Calculated properties

With r2SCAN meta-GGA, we obtain for V8Cr2Ir [C2/m, monoclinic] a plasma frequency of 4.41 eV, a rms Fermi velocity of 3.34 ×10⁵ m/s, a resistivity times mean free path of 9.49 ×10⁻¹⁶ Ω m², a lowest plasma frequency of 4.06 eV, a highest plasma frequency of 4.78 eV and a resistivity times mean free path along best axis of 8.23 ×10⁻¹⁶ Ω m².
Calculations on YMn2BC [Cm] with r2SCAN meta-GGA yield a plasma frequency of 1.90 eV, a rms Fermi velocity of 2.45 ×10⁵ m/s, a resistivity times mean free path of 36.7 ×10⁻¹⁶ Ω m², a lowest plasma frequency of 1.12 eV, a highest plasma frequency of 2.46 eV and a resistivity times mean free path along best axis of 23.5 ×10⁻¹⁶ Ω m².